DFT results

Crystal & Symmetry & System & Method & Result \\
\hline
CoPd2NiSi4 & Pm, monoclinic & -2% biaxial strain in the (001) plane & r²SCAN & lattice constant a 7.824 Å; lattice constant b 3.258 Å; lattice constant c 8.143 Å; density 7.113 g/cm³; mean distance to the nearest neighbour 2.315 Å; shortest distance from Ni to its first shell of neighbours 2.294 Å \\
Y4Pd3Cu & Pmm2, orthorhombic & - & HSE06 & density of states within about 0.4 eV of the Fermi level 0.541 states/eV per atom \\
D8m W5Si3 & - & - & r²SCAN & interband ε2 (3 eV) 21; interband ε2 (5 eV) 13 \\
C7H6BFO2 & P-1, triclinic & - & r²SCAN+rVV10 & elastic constant (C45) -1.1 GPa; elastic constant (C46) -0.7 GPa; elastic constant (C56) -0.8 GPa \\
MoSeS & P-3m1 & F on S's site & r²SCAN+rVV10 with HSE06 band edges & transition level above valence band (+1/0) 0.58 eV; transition level below conduction band (+1/0) 0.69 eV \\
LiCo2Rh & P4/mmm & - & r²SCAN & energy of formation 0.08 eV per atom \\
LaScGe & P4/nmm, tetragonal & - & r²SCAN & plasma frequency 2.32 eV; rms Fermi velocity 3.05 ×10⁵ m/s; resistivity times mean free path 30.5 ×10⁻¹⁶ Ω m²; lowest plasma frequency 2.27 eV; highest plasma frequency 2.34 eV; resistivity times mean free path along best axis 30.2 ×10⁻¹⁶ Ω m² \\
Cs2V2O5 & C2/m, monoclinic & - & r²SCAN+U & energy above hull 44 meV/atom; density 4.72 g/cm³ \\